1. Pt4Cu5 (I4/mmm): r2SCAN meta-GGA bulk modulus 206 GPa
2. PdPtFeMn (Imm2), in the MnFePtNi lattice: MACE-MPA-0 (machine-learned potential) bulk modulus 268 GPa
3. PtPd4FeP (P4/mmm): r2SCAN meta-GGA bulk modulus 195 GPa
4. Bi5Ba8Se (I-4): r2SCAN+rVV10 bulk modulus 28 GPa
5. PtY2Ge (P21/m): r2SCAN meta-GGA bulk modulus 96 GPa
6. CdAg2SiSeTe3 (P1), ordered P1 structure with 42% unlike-atom pairs: PET-OMAD-S (machine-learned potential) bulk modulus 47 GPa
7. SnCdLi2 (F-43m): HSE06 hybrid DFT bulk modulus 42 GPa
8. Li6AsP (P-6m2): DFT (PBEsol) bulk modulus 38 GPa
9. VSrTlO4 (P212121): r2SCAN meta-GGA bulk modulus 65 GPa
10. ZnAuCsTeSe (C2/m): DFT (PBEsol) bulk modulus 20 GPa
11. In4Ni2CaSr (Amm2): r2SCAN meta-GGA bulk modulus 57 GPa
12. BeMg2Si3P6 (I-42d): r2SCAN meta-GGA bulk modulus 84 GPa
13. Fe2NiB (I-4): r2SCAN meta-GGA bulk modulus 216 GPa
14. Y5Ge2Bi2 (Cmce): r2SCAN+rVV10 bulk modulus 65 GPa
15. Zn3Cu2Pt (P4/mmm): DFT (PBEsol) bulk modulus 153 GPa
16. AlZn2NaTe4 (I-42m): DFT (PBEsol) bulk modulus 39 GPa